Calculated properties

formula & symmetry & method & result \\
\hline
AuPt$_2$Ba$_6$ & P-31m & r2SCAN+rVV10 & energy above the convex hull 5 meV per atom; E$_{coh}$ per atom 3.89 eV/atom; N(E$_F$) 0.64 per eV per atom; γ$_{bare}$ 13.50 mJ/(mol K²); density 5.66 g/cm³; energy of formation including the spin-orbit interaction -0.588 eV/atom \\
CoFeB$_2$ & Pmn2$_1$ & r²SCAN & energy above the convex hull 34 meV per atom; E$_{coh}$ per atom 5.69 eV/atom; N(E$_F$) 0.45 per eV per atom; γ$_{bare}$ 4.28 mJ/(mol K²); density 7.23 g/cm³ \\
K$_3$MoOS$_4$H & Pmn2$_1$ & r2SCAN+rVV10 & C$_V$ at 50 K 79 J/(mol K); C$_V$ at 100 K 143 J/(mol K); C$_V$ at 200 K 194 J/(mol K); C$_V$ at 298 K 214 J/(mol K); C$_V$ at 600 K 233 J/(mol K); C$_V$ at 1000 K 241 J/(mol K) \\
SnY$_5$Te$_5$ & C2/m & r2SCAN+rVV10 & energy above the convex hull 0.0 meV per atom; E$_{coh}$ per atom 4.99 eV/atom; N(E$_F$) 0.22 per eV per atom; γ$_{bare}$ 5.6 mJ/(mol K²); density 5.74 g/cm³; energy of formation including the spin-orbit interaction -1.553 eV/atom \\